At the r2SCAN+rVV10 level, ZnAlSbTe (R3m, No. 160) shows a net moment of 0.00 μB/formula unit.
According to DFT (r2SCAN), Sm2Mo2C3 (C2/m, No. 12) (remark: 4f moments left out) has a net magnetic moment of 0.00 μB/formula unit.
At the DFT (r2SCAN) level, PdFe (Pm-3m, No. 221) (remark: not the ground state) shows a total magnetic moment per formula unit of 3.60 μB.
At the DFT (r2SCAN) level, Mn4P2Se (Pmmn, No. 59) shows a magnetic moment of 0.00 μB per formula unit.
According to hybrid DFT (HSE06), Mg2Si2SbP3 (C2, No. 5) has a total magnetic moment per formula unit of 0.00 μB.
At the HSE06+D3 level, ZnAlAsS (R3m) shows a net magnetic moment of 0.00 μB/formula unit.
According to r2SCAN+rVV10, BaCuTeF (P4/nmm, No. 129) has a magnetic moment of 0.00 μB per formula unit.
According to LAK, Co2PtAl2 (I4/mmm, No. 139) (remark: another spin order may be lower) has a magnetic moment per formula unit of 3.03 μB.
According to DFT-PBEsol, NbCoNiAl (P4/nmm) (remark: doubtful; another spin order may be lower) has a magnetic moment of 1.11 μB per formula unit.
According to r2SCAN+U, Sr2CuRhO5 (Cmc21) has a net moment of 0.00 μB per formula unit.
According to DFT-PBE, Be3SiB2 (I-42d) has a net moment per formula unit of 0.00 μB.
At the DFT (r2SCAN) level, CaZnBi2 (P4/nmm, No. 129) shows a magnetic moment per formula unit of 0.00 μB.
According to DFT (r2SCAN), BaGaSi (P6/mmm) has a magnetic moment of 0.00 μB per formula unit.
At the OFR2 level, LaScRu2O6 (R3, No. 146) (remark: another spin order may be lower) shows a total spin moment of 2.0 μB per formula unit.
According to MS2, CrSeTe (P3m1) has a total magnetic moment per formula unit of 2.48 μB.
According to DFT (r2SCAN), Mn4NiSi5 (P212121, No. 19) has a total spin moment of 7.2 μB/formula unit.
At the DFT (r2SCAN) level, LaRu3SiB (P-6m2, No. 187) shows a magnetic moment of 0.00 μB per formula unit.
At the DFT (r2SCAN) level, Sc2O (I41/amd, No. 141) shows a magnetic moment per formula unit of 0.00 μB.
At the N12 level, MgMnAu3Sn (R3m, No. 160) (remark: not the ground state) shows a total magnetic moment per formula unit of 3.99 μB.
At the DFT (r2SCAN) level, Ba3CdZnSc2As2O5 (I-4m2) shows a total magnetic moment of 0.00 μB/formula unit.
According to r2SCAN+rVV10, LaBe2 (P6/mmm, No. 191) has a magnetic moment of 1.3 μB per formula unit.
According to DFT (r2SCAN), Pd2Bi (I4/mmm) has a total magnetic moment of 0.00 μB per formula unit.
According to r2SCAN+U+rVV10, Cu3MnTc4O12 (Im-3) has a magnetic moment of 0.00 μB per formula unit.
According to r2SCAN+U, KCr(TeO3)2 (R3, No. 146) has a net moment of 0.00 μB/formula unit.